crystal & space group & system & method & remark & result \\
\hline
CrNa$_{2}$Cl$_{6}$ & P2$_{1}$/c & - & r2SCAN+U & - & Cr local moment 2.16 μB \\
ordered In$_{0.75}$Ga$_{0.25}$As$_{0.75}$Sb$_{0.25}$ & P4/mmm & - & HSE & doubtful: it includes the strain energy of another functional's geometry & ΔH$_{f}$ 0.00 eV atom⁻¹ \\
MoYB$_{4}$ & Pbam & - & r²SCAN & - & ΔH$_{f}$ -0.67 eV atom⁻¹ \\
(001) ZnRh$_{2}$LaSi surface & P4/nmm & terminated by 2 Zn, with Rh beneath & r²SCAN & - & workfunction 3.52 eV \\